Calculated properties

We ran r²SCAN+rVV10 on orthorhombic Bi$_2$ZnCaSr [Cmc2$_1$] (for T = 600 K) and found that its lattice thermal conductivity along the a axis is 0.94 W/m·K, its LTC along the b-axis is 0.62 W/m·K and its lattice thermal conductivity along [001] is 0.53 W/m·K.
When tetragonal GaAlCr$_4$ [P4/nmm] (2/2 superlattice) is calculated with PBEsol (remark: doubtful: the cells may be in different spin or electronic states, so their differences needn't come from the stated change), the Hill-averaged Young's modulus is 270.5 GPa.
When orthorhombic Al$_4$Ir$_3$Mn [Pmmm] is calculated with r2SCAN, the formation enthalpy is -0.83 eV/atom.
We ran r2SCAN on trigonal WAg$_2$CaS$_4$ [P3] and found that its atomic volume is 21.5 Å³ per atom.
When the (100) surface of In3Ga2As3Sb2 [Imm2] (6.5 Å film) is calculated with r2SCAN, the surface energy σ is 0.54 J m⁻².
We ran rVV10 on bismuthinite (Bi$_2$S$_3$) (uniaxial strain ε = -1.6% along [001]) and found that its lowest optical phonon frequency at Γ (imaginary shown as negative) is 15.70 1/cm.
When monoclinic Mn$_2$Cr$_3$V [Cm] is calculated with r2SCAN, the formation enthalpy is -0.01 eV/atom.
We ran r²SCAN and r²SCAN+rVV10 on hexagonal SnNaP [P6$_3$mc] (remark: signs depend on the cell's orientation) and found that its EO coefficient r33 is 2.15 pm/V, its EO coefficient r13 is -0.68 pm/V and its EO coefficient r51 is -0.63 pm/V.
We ran the study of a defect (r²SCAN+rVV10, against HSE06's band edges) on iodine at an interstitial site in rhombohedral BiSb$_3$Te$_6$ [R-3m] and found that its mid-gap defect formation energy in the most favourable chemical-potential limit is 3.05 eV and its midgap interstitial formation energy E$_{form}$ relative to the elemental phase is 1.99 eV.
We ran r2SCAN on Fe2Pd8Sn [C2/m] and found that its atomic volume is 15.0 Å³ per atom.
We ran r2SCAN on monoclinic IrRuBiBa$_3$O$_9$ [Cc] and found that its 4d orbital population per Ru atom (occupied states) is 5.6, its Ru 4d-band center vs. VBM (occupied states) is -4.81 eV, its 5d orbital population per Ir atom (occupied states) is 6.6, its Ir 5d-band center vs. VBM (occupied states) is -3.62 eV, its 2p orbital population per O atom (occupied states) is 5.0 and its O 2p-band center vs. VBM (occupied states) is -3.54 eV.
When Lu2O3 [Ia-3] is calculated with r2SCAN, the wavenumber of the most intense infrared band is 286 1/cm, the integrated molar absorption coefficient of the strongest IR band is 1664 km/mol, the combined IR intensity of all vibrational modes is 3669 km/mol and the maximum polar LO phonon wavenumber is 617 1/cm.